compound	space group	functional	result
WTeSe	Pm	rev-vdW-DF2	conventional cell volume (Z = 4) 276.9 Å³; volume per atom 23.07 Å³
ZrHf<sub>2</sub>GeO<sub>8</sub>	Pmm2	MACE-MPA-0 (machine-learned potential)	conventional cell volume (12 atoms) 239.0 Å³
Ta2VOs3	P63/mmc	r²SCAN	conventional cell volume (Z = 2) 185.9 Å³; volume per atom 15.49 Å³
CsCl (cesium chloride)	Pm-3m	r²SCAN	conventional cell volume 70.97 Å³; number of atoms in the cell 2
K<sub>2</sub>TcCl<sub>6</sub> (potassium hexachlorotechnetate)	Fm-3m	r2SCAN+rVV10	conventional cell volume 915.8 Å³; number of formula units Z 4
2H-tantalum disulfide	-	optB88-vdW	conventional cell volume 117.4 Å³; number of formula units Z 2; volume per atom 19.57 Å³
PbZn3Hg2S5Se	Cm	r2SCAN+rVV10	conventional cell volume (24 atoms) 558.9 Å³
Ag<sub>4</sub>Zn<sub>4</sub>In<sub>3</sub>Ga	P3m1	PET-MAD-S 1.6 (machine-learned potential)	conventional cell volume (12 atoms) 218.5 Å³
MgV2F12	P21	r2SCAN+U+rVV10	conventional cell volume 360.3 Å³; number of formula units Z 2
Bi2O3	C2/c	r2SCAN+rVV10	conventional cell volume 654.8 Å³; number of atoms in the cell 40
HfTeSe<sub>4</sub>	P2/m	PET-OMAD-S+D3(BJ) (machine-learned potential)	conventional cell volume (Z = 1) 143.7 Å³; volume per atom 23.95 Å³
Rb<sub>3</sub>BiF<sub>6</sub>	R3	r²SCAN	conventional cell volume (hexagonal axes) 658.7 Å³; number of formula units Z 3